First-principles data

GeBi2S2Te2 [R-3m] / DFT-LDA / unit-cell volume (hexagonal axes, 21 atoms): 542.0 Å³
Cd2Al2Te5 [P-3m1] / r2SCAN+D4 / unit cell volume: 291.5 Å³ / number of formula units Z: 1 / volume per atom: 32.39 Å³
Be8ZrTa3 [Fmmm] / GGA-PBEsol / cell volume V (Z = 4): 560.7 Å³
TiNiGa [P-62m] / r²SCAN / cell volume V (9 atoms): 122.5 Å³ / volume per atom: 13.61 Å³
PdNiZnIn [F-43m] / GAM / unit cell volume (16 atoms): 250.5 Å³ / volume per atom: 15.66 Å³
chromium(II,III) fluoride [C2/c] / PET-OMat-S (machine-learned potential) / unit cell volume (Z = 4): 384.2 Å³
MgHg3S2Se2 [R3m] / PBEsol+D3(BJ) / unit cell volume (hexagonal axes, 24 atoms): 623.3 Å³
TiNb2TaC4 [P2/m] / GGA-PBEsol / volume of the unit cell (Z = 1): 85.90 Å³